Calculated properties

c-boron phosphide was studied in AM05, where its unit cell volume equals 92.56 Å³ and its number of formula units Z equals 4.
Within GGA-PBEsol, orthorhombic KMg<sub>3</sub>ZnPAs<sub>2</sub> in Pmm2, orthorhombic is found to have a volume of the conventional unit cell of 185.5 Å³ and a number of formula units Z of 1.
tetragonal In<sub>4</sub>SnPb<sub>3</sub> in I-42m, tetragonal was studied in GGA-PBEsol, where its volume of the conventional unit cell (16 atoms) equals 452.1 Å³.
Within r²SCAN, tetragonal Ca<sub>2</sub>ZnNBi in P4/mmm, tetragonal is found to have a unit-cell volume (5 atoms) of 103.5 Å³.